DFT results

Zr2NiGe (P21/m) | DFT (r2SCAN) | E_hull 44 meV/atom | cohesive energy per atom 5.68 eV per atom | electronic density of states at the Fermi level N(E_F) 0.79 per eV per atom | band value of the electronic specific heat coefficient 7.40 mJ/(mol K²) | theoretical density 7.27 g cm⁻³
GeNbTe4 (Cmc21) | PBEsol+DMFT | Sommerfeld constant 8.718 mJ/(mol K²)
AsDyPt (P63/mmc) | DFT (r2SCAN) (remark: 4f levels left out) | E_hull 0.0 meV/atom | electronic density of states at the Fermi level N(E_F) 0.22 per eV per atom | band value of the electronic specific heat coefficient 1.53 mJ/(mol K²) | theoretical density 11.97 g cm⁻³ | ΔH_f (incl. SOC) -1.369 eV per atom
AlMo6Pt (Pm-3), superlattice with 1/1 periodicity | PBEsol+DMFT | Sommerfeld constant 10.480 mJ/(mol K²)
Ti8C3N4 (C2/m) | r2SCAN+DMFT at 600 K with a fixed double counting | relative DMFT spectral weight of the magnetic ions at the poorer gap edge (taken as 0 for no gap or a gap set by a wide band) 0.00 % | electronic heat capacity coefficient by DMFT 9 mJ/(mol K²)
CoGaRhZn (F-43m) | DFT (r2SCAN) | E_hull 44 meV/atom | cohesive energy per atom 3.99 eV per atom | electronic density of states at the Fermi level N(E_F) 0.25 per eV per atom | band value of the electronic specific heat coefficient 2.32 mJ/(mol K²) | theoretical density 9.66 g cm⁻³
As4Pd3RhSr2 (P-4m2) | DFT (r2SCAN) | E_hull 55 meV/atom | cohesive energy per atom 4.10 eV per atom | electronic density of states at the Fermi level N(E_F) 0.59 per eV per atom | band value of the electronic specific heat coefficient 13.9 mJ/(mol K²) | theoretical density 7.55 g cm⁻³
As4Cu3NiSr2 (P-4m2) | DFT (r2SCAN) | E_hull 50 meV/atom | cohesive energy per atom 3.74 eV per atom | electronic density of states at the Fermi level N(E_F) 0.47 per eV per atom | band value of the electronic specific heat coefficient 11.0 mJ/(mol K²) | theoretical density 6.58 g cm⁻³
AgAlBaGa2 (I-4m2) | DFT (r2SCAN) | E_hull 32 meV/atom | cohesive energy per atom 3.22 eV per atom | electronic density of states at the Fermi level N(E_F) 0.37 per eV per atom | band value of the electronic specific heat coefficient 4.40 mJ/(mol K²) | theoretical density 5.98 g cm⁻³
Ca3InPd4 (Im-3m) | DFT (PBEsol) | direction-averaged CLTE at 300 K 19.73 ppm/°C | Grüneisen parameter at 300 K 2.246 | isobaric heat capacity at 300 K 202.40 J/(mol K) | entropy at 298.15 K 333.76 J/(mol K)
Li3UF6 (C2/m) | harmonic phonons (r2SCAN+U, with PBEsol+U's Born charges) | vibrational entropy at 298 K (r2SCAN+U) 220 J/(mol K) | phonon heat capacity at 298 K in the harmonic approximation (r2SCAN+U) 208 J/(mol K) | wavenumber of the softest cell-doubling mode from r²SCAN+U (negative when imaginary) 24 cm^-1 | r2SCAN+U top-to-bottom frequency ratio of the first phonon gap (1 if gapless) 1 | highest Γ-point phonon frequency without LO-TO splitting (r2SCAN+U) 623 cm^-1 | imaginary soft-mode frequency from r2SCAN with a Hubbard U correction (most negative value, 0 if none) 0 cm^-1
CuPt2Ti (I4/mmm) | DFT (r2SCAN) | E_hull 0.0 meV/atom | cohesive energy per atom 5.81 eV per atom | electronic density of states at the Fermi level N(E_F) 0.43 per eV per atom | band value of the electronic specific heat coefficient 4.04 mJ/(mol K²) | theoretical density 14.63 g cm⁻³ | ΔH_f (incl. SOC) -0.806 eV per atom
SeTe3 (Cmmm) | r2SCAN+rVV10 | E_hull 107 meV/atom | cohesive energy per atom 2.46 eV per atom | electronic density of states at the Fermi level N(E_F) 0.57 per eV per atom | band value of the electronic specific heat coefficient 5.40 mJ/(mol K²) | theoretical density 6.55 g cm⁻³ | ΔH_f (incl. SOC) 0.089 eV per atom
IrMnO6Sc (P-31c) | r2SCAN+U | 50 K vibrational entropy 6.3 J/(mol K) | 100 K vibrational entropy 29.7 J/(mol K) | 200 K vibrational entropy 93.6 J/(mol K) | 298 K vibrational entropy 153.9 J/(mol K) | 600 K vibrational entropy 288.9 J/(mol K) | 1000 K vibrational entropy 397.8 J/(mol K)
DyEr2In3Te6 (C2/m) | r2SCAN+rVV10 (remark: 4f levels left out) | E_hull 22 meV/atom | electronic density of states at the Fermi level N(E_F) 0.015 per eV per atom | band value of the electronic specific heat coefficient 0.4 mJ/(mol K²) | theoretical density 6.78 g cm⁻³ | ΔH_f (incl. SOC) -1.108 eV per atom
Hf2Lu2O7 (C2/m) | DFT (r2SCAN) | 50 K vibrational entropy 25 J/(mol K) | 100 K vibrational entropy 79 J/(mol K) | 200 K vibrational entropy 178 J/(mol K) | 298 K vibrational entropy 257 J/(mol K) | 600 K vibrational entropy 425 J/(mol K) | 1000 K vibrational entropy 559 J/(mol K)
Co4Cr3Fe (I4/mmm) | PBEsol+DMFT | Sommerfeld constant 38.312 mJ/(mol K²)
Hf2Si4Ti3 (P21/c) | r2SCAN, harmonic | upper bound over lower bound of the lowest forbidden phonon frequency range (DFT-r2SCAN, 1 if there is none) 1.11 | vibrational zero-point energy at the r²SCAN level 48.7 meV/atom | phonon entropy at 298 K calculated with r2SCAN 212.4 J/(mol K)
Co6FeGa3 (P21/m) | DFT (r2SCAN) | E_hull 28 meV/atom | cohesive energy per atom 4.30 eV per atom | electronic density of states at the Fermi level N(E_F) 0.27 per eV per atom | band value of the electronic specific heat coefficient 6.4 mJ/(mol K²) | theoretical density 8.87 g cm⁻³
AgAuSe (P21) | r2SCAN+rVV10 | constant-volume heat capacity (Cv, 50 K) 39.9 J/(mol K) | constant-volume heat capacity (Cv, 100 K) 59.7 J/(mol K) | constant-volume heat capacity (Cv, 200 K) 70.2 J/(mol K) | constant-volume heat capacity (Cv, 298 K) 72.6 J/(mol K) | constant-volume heat capacity (Cv, 600 K) 74.4 J/(mol K) | constant-volume heat capacity (Cv, 1000 K) 74.7 J/(mol K)
C4H4CdN10 (Pbcn) | r2SCAN+rVV10 | 50 K vibrational entropy 19 J/(mol K) | 100 K vibrational entropy 59 J/(mol K) | 200 K vibrational entropy 139 J/(mol K) | 298 K vibrational entropy 211 J/(mol K) | 600 K vibrational entropy 397 J/(mol K) | 1000 K vibrational entropy 581 J/(mol K)
O6SY2 (C2/c) | DFT (r2SCAN) | 50 K vibrational entropy 9.0 J/(mol K) | 100 K vibrational entropy 37.8 J/(mol K) | 200 K vibrational entropy 103.5 J/(mol K) | 298 K vibrational entropy 159.3 J/(mol K) | 600 K vibrational entropy 284.4 J/(mol K) | 1000 K vibrational entropy 390.6 J/(mol K)
AsBa2Ge3Ru4 (Amm2) | DFT (r2SCAN) | E_hull 19 meV/atom | cohesive energy per atom 4.96 eV per atom | electronic density of states at the Fermi level N(E_F) 0.52 per eV per atom | band value of the electronic specific heat coefficient 12.3 mJ/(mol K²) | theoretical density 7.61 g cm⁻³
Hf7O16Ti (P1) | DFT (r2SCAN) | constant-volume heat capacity (Cv, 50 K) 65 J/(mol K) | constant-volume heat capacity (Cv, 100 K) 178 J/(mol K) | constant-volume heat capacity (Cv, 200 K) 350 J/(mol K) | constant-volume heat capacity (Cv, 298 K) 451 J/(mol K) | constant-volume heat capacity (Cv, 600 K) 552 J/(mol K) | constant-volume heat capacity (Cv, 1000 K) 581 J/(mol K)
AgCaSrZn (Amm2) | DFT (r2SCAN) | E_hull 24 meV/atom | cohesive energy per atom 2.30 eV per atom | electronic density of states at the Fermi level N(E_F) 0.62 per eV per atom | band value of the electronic specific heat coefficient 5.88 mJ/(mol K²) | theoretical density 4.29 g cm⁻³
AgCu3O4 (P42/m) | DFT (r2SCAN) | constant-volume heat capacity (Cv, 50 K) 32.0 J/(mol K) | constant-volume heat capacity (Cv, 100 K) 74.4 J/(mol K) | constant-volume heat capacity (Cv, 200 K) 132.0 J/(mol K) | constant-volume heat capacity (Cv, 298 K) 160.8 J/(mol K) | constant-volume heat capacity (Cv, 600 K) 188.0 J/(mol K) | constant-volume heat capacity (Cv, 1000 K) 195.2 J/(mol K)
NiTi3Y2 (R-3m), double counting: fixed, bands: pbesol, kelvin: 600 | PBEsol+DMFT at 600 K with a fixed double counting | relative DMFT spectral weight of the magnetic ions at the poorer gap edge (taken as 0 for no gap or a gap set by a wide band) 0.00 % | electronic heat capacity coefficient by DMFT 36 mJ/(mol K²)
SrAgZn2Al (Imm2) | DFT (r2SCAN) | E_hull 50 meV/atom | cohesive energy per atom 2.48 eV per atom | electronic density of states at the Fermi level N(E_F) 0.49 per eV per atom | band value of the electronic specific heat coefficient 5.80 mJ/(mol K²) | theoretical density 5.56 g cm⁻³
NbCl4 (C2/m) | r2SCAN+rVV10 | constant-volume heat capacity (Cv, 50 K) 33.5 J/(mol K) | constant-volume heat capacity (Cv, 100 K) 69.5 J/(mol K) | constant-volume heat capacity (Cv, 200 K) 102.5 J/(mol K) | constant-volume heat capacity (Cv, 298 K) 113.5 J/(mol K) | constant-volume heat capacity (Cv, 600 K) 121.5 J/(mol K) | constant-volume heat capacity (Cv, 1000 K) 123.5 J/(mol K); vs experimental value: heat capacity = 28.64 cal/(mol K) (298 K)
Ni8Te (I4/mmm) | DFT (r2SCAN) | E_hull 119 meV/atom | cohesive energy per atom 4.31 eV per atom | electronic density of states at the Fermi level N(E_F) 1.11 per eV per atom | band value of the electronic specific heat coefficient 23.67 mJ/(mol K²) | theoretical density 9.58 g cm⁻³ | ΔH_f (incl. SOC) 0.078 eV per atom
Pd3Sn (Fm-3m) | PBEsol+DMFT | Sommerfeld constant 3.404 mJ/(mol K²)
L12 Ir3V | DFT (PBEsol) | lowest q = 0 optical phonon frequency ν_opt (minus sign if imaginary) 123.7 cm^-1 | direction-averaged CLTE at 300 K 6.594 ppm/°C | Grüneisen parameter at 300 K 2.427 | isobaric heat capacity at 300 K 97.40 J/(mol K) | entropy at 298.15 K 130.48 J/(mol K)